DFT results

Task: estimate the r2SCAN meta-GGA result for Y₄MgCu₅ intermetallic [P4/mmm, no. 123].
Answer: unit-cell volume (10 atoms) 197.7 Å³

Q: What does PBE+D3 give for PdSn2 [I41/acd]?
A: The unit-cell volume (48 atoms) is 1037 Å³.

Q: What does EAM (force field) give for Al2Cu [C2/m]?
A: The unit-cell volume is 162.5 Å³ and the number of formula units Z is 4.

Task: estimate the r2SCAN meta-GGA result for thallium strontium vanadium oxide (TlSr₂VO₆) [P2₁/c, no. 14].
Answer: unit-cell volume 262.2 Å³ and number of atoms in the cell 20

Q: What does MACE-MPA-0 (machine-learned potential) give for Ga₂SiO₅ [Pnma, no. 62]?
A: The unit-cell volume is 374.6 Å³, the number of atoms in the cell is 32 and the volume per atom is 11.71 Å³.

Task: estimate the PET-OMAD-S+D3(BJ) (machine-learned potential) result for BiSbSeTe₂ [C2/m, no. 12].
Answer: unit-cell volume (20 atoms) 578.9 Å³ and volume per atom 28.95 Å³

Q: What does rVV10 give for U2OsAl3 [P63/mmc]?
A: The unit-cell volume (Z = 2) is 223.7 Å³.

Task: estimate the r²SCAN+rVV10 result for CrSeI [Pmmn, no. 59].
Answer: unit-cell volume (Z = 2) 164.5 Å³

Task: estimate the r2SCAN meta-GGA result for 1:2 ordered perovskite Ba₃MgTa₂O₉.
Answer: unit-cell volume (15 atoms) 205.6 Å³

Q: What does DFT (PBEsol) give for NaCl-type BaO?
A: The unit-cell volume is 168.1 Å³ and the number of formula units Z is 4.

Task: estimate the WC result for cesium potassium sodium telluride (CsKNa₂Te₂) [P4mm, no. 99].
Answer: unit-cell volume (6 atoms) 223.0 Å³

Q: What does r2SCAN meta-GGA give for Rb₂MoOCl₅ [I4mm, no. 107]?
A: The unit-cell volume (18 atoms) is 491.6 Å³.

Task: estimate the AM05 result for yttrium gold arsenide (YAu₂As₂) [P3̄m1, no. 164].
Answer: unit-cell volume 104.4 Å³ and number of atoms in the cell 5

Task: estimate the r2SCAN meta-GGA result for Ba₂Zn₃Si₂O₉ [R3, no. 146].
Answer: unit-cell volume (hexagonal axes) 682.6 Å³, number of atoms in the cell 48 and volume per atom 14.22 Å³

Task: estimate the r²SCAN+rVV10 result for LiAs₂F₇ [Imm2, no. 44].
Answer: unit-cell volume 271.2 Å³, number of formula units Z 2 and volume per atom 13.56 Å³

Task: estimate the r²SCAN+D3(BJ) result for silver gold chloride (AgAuCl₄) [C2/m, no. 12].
Answer: unit-cell volume 306.6 Å³ and number of formula units Z 2

Q: What does DFT (PBE) give for ZrNiSi2 [Pmn21]?
A: The unit-cell volume is 116.0 Å³ and the number of atoms in the cell is 8.

Task: estimate the r2SCAN meta-GGA result for MgAuAl [P4/nmm].
Answer: unit-cell volume (6 atoms) 110.3 Å³

Task: estimate the DFT (PBEsol) result for zinc cadmium tin oxide (ZnCdSn₂O₆) [R3, no. 146].
Answer: unit-cell volume (hexagonal axes) 356.5 Å³ and number of atoms in the cell 30

Q: What does GAM give for Li₂TlPBr₆ [R3̄, no. 148]?
A: The unit-cell volume (hexagonal axes, 30 atoms) is 969.0 Å³.

Task: estimate the r2SCAN meta-GGA result for Ti2MnB2 [P4/mbm].
Answer: unit-cell volume (Z = 2) 103.3 Å³ and volume per atom 10.33 Å³

Task: estimate the MACE-MPA-0 (machine-learned potential) result for URe₂ intermetallic [Cmcm, no. 63].
Answer: unit-cell volume (Z = 8) 435.3 Å³

Q: What does HSEsol give for Ni4Pd [Immm]?
A: The unit-cell volume (10 atoms) is 118.5 Å³ and the volume per atom is 11.85 Å³.

Task: estimate the r2SCAN meta-GGA result for indium aluminum phosphide (InAl₂P₃) [I4̄m2, no. 119].
Answer: unit-cell volume (12 atoms) 265.0 Å³ and volume per atom 22.08 Å³